Within PW91, NaBiSe2 (R-3m, rhombohedral) (remark: doubtful) is found to have an orientationally averaged effective hole mass (harmonic average) of 0.698 m0.

Within r²SCAN, BaNi2Ge2 (I4/mmm, tetragonal) is found to have a hyperbolic bandwidth of 0.00 eV, a CIELAB chroma of 11, a CIE L* of 71, a CIELAB a* of 9, a b* (yellowness/blueness) of 6 and a minimum plasma energy over polarizations of 3.25 eV.

Within r2SCAN+rVV10, Pb2Mg5Se7 (C2/m, monoclinic) is found to have a modulus of rigidity (G) of 36 GPa and a Young's modulus (Y) of 91 GPa.

γ''-NbNi3 (I4/mmm) (compare: structure) was studied in PBEsol, where its Eg (PBEsol) equals 0.00 eV.

Within LAK, TaGeSi (Cm) (remark: doubtful: it includes the strain energy of another functional's geometry) is found to have an enthalpy of formation of -0.1 eV/atom.

SrCaFe2O5 (Cc, monoclinic) was studied in r2SCAN+U, where its atomic volume equals 13 Å³/atom.

SrGa2SnO6 (C2/m, monoclinic) was studied in r²SCAN, where its effective mass of electrons equals 0.37 m0.

MgAl2Ge2 (P-3m1, trigonal) was studied in r²SCAN, where its mass density equals 3.77 g/cm³, its E_compound − E_competing phases equals -31 meV/atom and its total density of states (TDOS) at EF equals 0.08 per eV per atom.